Compound	Symmetry	Case	Method	Volume [Å³ per atom]
Cs2H2Te	C2/c	under biaxial strain of +1% in the (010) plane	r²SCAN	35.7
Hg3ZnS3Te	Pm	-	HISS	26.0
PtSbSe	P3m1	-	r²SCAN	22.1
Nb2Se5	Pmma	-	MACE-MPA-0 (machine-learned potential)	27.3
ordered Hg0.5Zn0.5S0.5Se0.5	R3m	under biaxial strain of -0.5% in the (0001) plane	optPBE-vdW	25.4
LaCa3Te4	I4/mmm	-	r2SCAN+rVV10	32.4
In3AsSb2	P-3m1	-0.8% uniaxial strain along [0001]	r²SCAN	26.4
Ca2PtB10	Pbam	-	r²SCAN	10.5